First-principles data

According to r2SCAN, Rh$_{2}$Si (space group Fm-3m) has a root-mean-square band velocity at E$_{F}$ of 7.86 10⁵ m/s.